Ag14AuTe (space group Amm2) by r2SCAN meta-GGA => volume 18.0 Å³ per atom
Ba2PdF6 (space group Cmce) by r2SCAN meta-GGA => electron mass (along c) 17 m_e, electron mass (along b) 17 m_e
stannite Cu2ZnGeS4 (space group I-42m), at 300 K by r2SCAN meta-GGA => cubic forces at classical thermal displacements percent of harmonic 21, four phonon percent of heat carrying phonons scattering 15, tunnelling percent of conductivity 2
Ta6RhSb (space group Pm-3), recoil-free γ-ray resonance absorption by antimony-121 by r2SCAN meta-GGA => isomer shift against InSb (Sb) 3.44 mm/s, quadrupole coupling (Sb) 0.00 mm/s
TiAl3-type TaPd3 by BEEF-vdW => magnetic moment 0.00 μB per atom
Nb10Si7 (space group P-31m), (0001) facet, outermost layer 3 Si, subsurface 3 Nb by r2SCAN meta-GGA => work function 4.45 eV
MnRhGa2 (space group P4/mmm) by r2SCAN meta-GGA => states at the Fermi level per eV per atom of its element (Mn 3d) 0.58, states at the Fermi level per eV per atom of its element (Rh 4d) 0.35, states at the Fermi level per eV per atom of its element (Ga 4s) 0.040, states at the Fermi level per eV per atom of its element (Ga 4p) 0.19
Fe3Si (space group Pm-3n) by r2SCAN meta-GGA => states at the Fermi level per eV per atom of its element (Fe 3d) 0.38, states at the Fermi level per eV per atom of its element (Si 3p) 0.24
Sn3SiO8 (space group C2) by r2SCAN meta-GGA => volume 21.4 Å³ per atom
Mg2SnSe4 (space group I-42m), keeping the Mg2GeSe4 lattice by DFT (PBEsol) => lowest optical phonon at the zone centre (negative if imaginary) 66.73 cm⁻¹, mean electronic relative permittivity 6.146, long-wavelength refractive index (mean over directions) 2.479, birefringence (extraordinary less ordinary index) -0.012
BaHfSi2O7 (space group C2) by r²SCAN shifted to the HSE06 gap => refractive index at long wavelengths 1.76, electronic permittivity 3.11, refractive index at 589 nm 1.78, birefringence at long wavelengths 0.040, birefringence at 589 nm 0.041, Abbe number 57
Hf4CN3 (space group P4/mmm), (110) facet, d_slab = 9.1 Å by HSE12s => calculated band gap 0.00 eV
GaAl2BO6 (space group Pna21) by r2SCAN meta-GGA => volume 8.6 Å³ per atom
Cs3CeAc2Te6 (space group C2/m) by r²SCAN+rVV10 => volume 44.4 Å³ per atom
CrPd14Ga (space group P4/mmm), B(i)^0 center, 32-atom host supercell, chemical potentials taken from the elemental phases by N12 (remark: doubtful: it includes the strain energy of another functional's geometry) => formation energy -1.38 eV
VNb2 (space group I4/mmm), keeping the VMo2 lattice by BEEF-vdW => density of states within about 0.2 eV of the Fermi level 1.431 states/eV per atom, mean Fermi velocity 4.243 10⁵ m/s
Ta3Ir (space group Pm-3n) by BEEF-vdW => volume 17.3 Å³ per atom
Zr4AlC3 (space group P63/mmc), V(C)^0 center (site 2 of 2), 48-atom host supercell, chemical potentials taken from the elemental phases by SevenNet-0 (machine-learned potential) => formation energy 2.01 eV
CuAuCl4 (space group C2/c) by r²SCAN+rVV10 => electron effective mass 5.60 electron masses
tetragonal HfO2 (001) (distorted by relaxation)/TaC (100) interface by r²SCAN+rVV10 (remark: an idealized interface; this method failed its lab check) => inverse interface capacitance with frozen ions 0.3 m²/F, added equivalent oxide thickness with frozen ions 0.1 Å
V2GaN (space group P63/mmc) by r2SCAN meta-GGA => formation energy -0.87 eV per atom
Tl2YNpSe4 (space group P2/m) by r²SCAN+rVV10 => electron mass (along b) 0.26 m_e, electron mass (at 17° from [10−1]) 2.1 m_e, electron mass (at 11° from [101]) 4.3 m_e
LaScMg2 (space group Fm-3m) by r2SCAN meta-GGA => nearest neighbours (La–Mg) 3.28 Å, nearest neighbours (Sc–Mg) 3.28 Å
BiMnO3 (space group Cc) by r²SCAN+U => electrons per atom (filled shells, O 2p) 5.0, band centre from the Fermi level (filled shells, O 2p) -4.10 eV
ZnMoN2 (space group P63mc), +3% equibiaxial strain in (10-10) by r2SCAN meta-GGA => lowest optical phonon at the zone centre (negative if imaginary) 58.06 cm⁻¹
RbGeTaSe5 (space group P-1) by r²SCAN+rVV10 => field gradient Vzz (Rb) 2.54 ×10²¹ V/m², field gradient's asymmetry (Rb) 0.16, quadrupole coupling size (Rb) 8.19 MHz, highest NQR line (Rb) 4.11 MHz, field gradient Vzz (Ge) 4.06 ×10²¹ V/m², field gradient's asymmetry (Ge) 0.69
PtAg2 (space group P2/m), (100) facet, d_slab = 13.9 Å by MS-B86bl => density of states within about 0.2 eV of the Fermi level 0.430 states/eV per atom
SnNbVS6 (space group P3m1), P(S) center (site 5 of 6), dopant: P, 4.17% by rVV10 (remark: doubtful: the cells may differ in a second way, such as a distortion that only some of them made, so their differences needn't come from the stated change) => density of states within about 0.4 eV of the Fermi level 0.401 states/eV per atom, spin polarisation near the Fermi level 39.56 %, net spin moment of the cell 4.124 μB, largest spin moment on one atom 1.199 μB
PbZnSn2Cl8 (space group P-1) by r²SCAN+rVV10 => nearest neighbours (Zn–Cl) 2.39 Å, nearest neighbours (Sn–Cl) 2.57 Å, nearest neighbours (Pb–Cl) 2.88 Å
Y2SnSb (space group Cmcm) by r²SCAN+rVV10 => states at the Fermi level 0.35 per eV per atom
LaCm3O4Cl4 (space group Amm2) by r2SCAN meta-GGA => mean Bader charge (La) 2.13 e, mean Bader charge (Cm) 2.10 e, mean Bader charge (O) -1.33 e, mean Bader charge (Cl) -0.78 e
Sr4RhNbO8 (space group Cmmm), p-type transport by HSE06 + SOC => Seebeck coefficient at 600 K (doping 1e+18 per cm³) 737 μV/K, Seebeck coefficient at 600 K (doping 1e+19 per cm³) 539 μV/K, Seebeck coefficient at 600 K (doping 1e+20 per cm³) 341 μV/K, Seebeck coefficient at 600 K (doping 1e+21 per cm³) 148 μV/K